First-principles data

Crystal; Symmetry; System; Theory; Remark; Result
Mg2SeS; R-3m; holes; HSE06 + spin-orbit coupling; -; "Seebeck coefficient at 900 K (doping 1e+18 per cm³) 666 μV/K; Seebeck coefficient at 900 K (doping 1e+19 per cm³) 469 μV/K; Seebeck coefficient at 900 K (doping 1e+20 per cm³) 279 μV/K; Seebeck coefficient at 900 K (doping 1e+21 per cm³) 131 μV/K"
Ba3Sc2MoO9; No. 164; holes in the valence band; r2SCAN + spin-orbit coupling; -; "Seebeck coefficient at 900 K (doping 1e+18 per cm³) 850 μV/K; Seebeck coefficient at 900 K (doping 1e+19 per cm³) 652 μV/K; Seebeck coefficient at 900 K (doping 1e+20 per cm³) 454 μV/K; Seebeck coefficient at 900 K (doping 1e+21 per cm³) 257 μV/K"
Ca3Zr2O7; Cmcm; holes; r2SCAN + spin-orbit coupling; -; "Seebeck coefficient at 900 K (doping 1e+18 per cm³) 833 μV/K; Seebeck coefficient at 900 K (doping 1e+19 per cm³) 635 μV/K; Seebeck coefficient at 900 K (doping 1e+20 per cm³) 437 μV/K; Seebeck coefficient at 900 K (doping 1e+21 per cm³) 242 μV/K"
MgSiAsP; No. 24; electrons as charge carriers; HSE06 + spin-orbit coupling; -; "Seebeck coefficient at 900 K (doping 1e+18 per cm³) -538 μV/K; Seebeck coefficient at 900 K (doping 1e+19 per cm³) -344 μV/K; Seebeck coefficient at 900 K (doping 1e+20 per cm³) -181 μV/K"
BeGeP2; I-42d; electrons; r2SCAN + spin-orbit coupling; The undoped crystal's own electrons and holes change the coefficient by 10 μV/K or more up to 10¹⁸ per cm³ at 900 K, and the second set's often at heavier doping and lower temperature too. Those values hang on the gap, and on giving electrons and holes the same relaxation time. r2SCAN usually makes a gap too narrow. HSE06 gives these bands a gap of 1.58 eV; "Seebeck coefficient at 900 K (doping 1e+18 per cm³) -602 μV/K; Seebeck coefficient at 900 K (doping 1e+19 per cm³) -419 μV/K; Seebeck coefficient at 900 K (doping 1e+20 per cm³) -235 μV/K; Seebeck coefficient at 900 K (doping 1e+21 per cm³) -110 μV/K"
Bi4O4Se3; No. 38; electrons as charge carriers; HSE06 + spin-orbit coupling; -; "Seebeck coefficient at 900 K (doping 1e+18 per cm³) -48 μV/K; Seebeck coefficient at 900 K (doping 1e+19 per cm³) -399 μV/K; Seebeck coefficient at 900 K (doping 1e+20 per cm³) -245 μV/K; Seebeck coefficient at 900 K (doping 1e+21 per cm³) -92 μV/K"
AgInGa4Te8; No. 5; electrons as charge carriers; HSE06 + spin-orbit coupling; -; "Seebeck coefficient at 900 K (doping 1e+18 per cm³) -452 μV/K; Seebeck coefficient at 900 K (doping 1e+19 per cm³) -300 μV/K; Seebeck coefficient at 900 K (doping 1e+20 per cm³) -136 μV/K"
Cu2MoSe4; I-42m; holes; r2SCAN + spin-orbit coupling; The undoped crystal's own electrons and holes change the coefficient by 10 μV/K or more up to 10¹⁸ per cm³ at 900 K, and the second set's often at heavier doping and lower temperature too. Those values hang on the gap, and on giving electrons and holes the same relaxation time. r2SCAN usually makes a gap too narrow. HSE06 gives these bands a gap of 1.51 eV; "Seebeck coefficient at 900 K (doping 1e+18 per cm³) 482 μV/K; Seebeck coefficient at 900 K (doping 1e+19 per cm³) 535 μV/K; Seebeck coefficient at 900 K (doping 1e+20 per cm³) 346 μV/K; Seebeck coefficient at 900 K (doping 1e+21 per cm³) 164 μV/K"
hexagonal-diamond Ge; -; electrons as charge carriers; HSE06 + spin-orbit coupling; -; "Seebeck coefficient at 900 K (doping 1e+18 per cm³) -234 μV/K; Seebeck coefficient at 900 K (doping 1e+19 per cm³) -306 μV/K; Seebeck coefficient at 900 K (doping 1e+20 per cm³) -214 μV/K; Seebeck coefficient at 900 K (doping 1e+21 per cm³) -113 μV/K"
ZrSe2; R-3m; electrons; HSE06 + spin-orbit coupling; -; "Seebeck coefficient at 900 K (doping 1e+18 per cm³) -234 μV/K; Seebeck coefficient at 900 K (doping 1e+19 per cm³) -455 μV/K; Seebeck coefficient at 900 K (doping 1e+20 per cm³) -281 μV/K; Seebeck coefficient at 900 K (doping 1e+21 per cm³) -117 μV/K"
paraelectric hexagonal YGaO3; -; electrons as charge carriers; HSE06 + spin-orbit coupling; -; "Seebeck coefficient at 900 K (doping 1e+18 per cm³) -511 μV/K; Seebeck coefficient at 900 K (doping 1e+19 per cm³) -315 μV/K; Seebeck coefficient at 900 K (doping 1e+20 per cm³) -141 μV/K"
NaScCl4; No. 60; electrons as charge carriers; r2SCAN + spin-orbit coupling; The electrons are so heavy that they may hop rather than move in bands, which the calculation assumes; "Seebeck coefficient at 900 K (doping 1e+18 per cm³) -837 μV/K; Seebeck coefficient at 900 K (doping 1e+19 per cm³) -638 μV/K; Seebeck coefficient at 900 K (doping 1e+20 per cm³) -440 μV/K; Seebeck coefficient at 900 K (doping 1e+21 per cm³) -239 μV/K"
KAs4O6(N3); No. 191; holes in the valence band; r2SCAN + spin-orbit coupling; -; "Seebeck coefficient at 900 K (doping 1e+18 per cm³) 774 μV/K; Seebeck coefficient at 900 K (doping 1e+19 per cm³) 576 μV/K; Seebeck coefficient at 900 K (doping 1e+20 per cm³) 377 μV/K; Seebeck coefficient at 900 K (doping 1e+21 per cm³) 175 μV/K"
GaAs; No. 136; electrons as charge carriers; r2SCAN + spin-orbit coupling; The undoped crystal's own electrons and holes change the coefficient by 10 μV/K or more up to 10¹⁸ per cm³ at 900 K, and the second set's often at heavier doping and lower temperature too. Those values hang on the gap, and on giving electrons and holes the same relaxation time. r2SCAN usually makes a gap too narrow. HSE06 gives these bands a gap of 1.24 eV; "Seebeck coefficient at 900 K (doping 1e+18 per cm³) -528 μV/K; Seebeck coefficient at 900 K (doping 1e+19 per cm³) -346 μV/K; Seebeck coefficient at 900 K (doping 1e+20 per cm³) -179 μV/K; Seebeck coefficient at 900 K (doping 1e+21 per cm³) -100 μV/K"
rhombohedral BaCeO3; R-3c; electrons; r2SCAN + spin-orbit coupling; The electrons are so heavy that they may hop rather than move in bands, which the calculation assumes; "Seebeck coefficient at 900 K (doping 1e+18 per cm³) -1020 μV/K; Seebeck coefficient at 900 K (doping 1e+19 per cm³) -823 μV/K; Seebeck coefficient at 900 K (doping 1e+20 per cm³) -625 μV/K; Seebeck coefficient at 900 K (doping 1e+21 per cm³) -427 μV/K"
Zr3Al4C6; No. 166; electrons as charge carriers; HSE06 + spin-orbit coupling; -; "Seebeck coefficient at 900 K (doping 1e+18 per cm³) -1 μV/K; Seebeck coefficient at 900 K (doping 1e+19 per cm³) -1 μV/K; Seebeck coefficient at 900 K (doping 1e+21 per cm³) -4 μV/K"